Q: What does DFT (r2SCAN) give for AgAlSiO₄ (I4̄) (temperature: 600 K)?
A: The median MFP of heat-carrying phonons is 1.9 nm, the median group velocity vg of the heat carriers is 2.6 km/s and the median phonon scattering time for heat-carrying modes is 0.78 ps.

Task: estimate the r²SCAN with HSE06 band edges result for a missing platinum atom (V_{Pt}) in Ba₄PtTi₂O₁₀ (Cmce) (at the allowed chemical potentials that minimize its formation energy) (remark: further charges may be stable).
Answer: formation energy for EF in the middle of the band gap 0.82 eV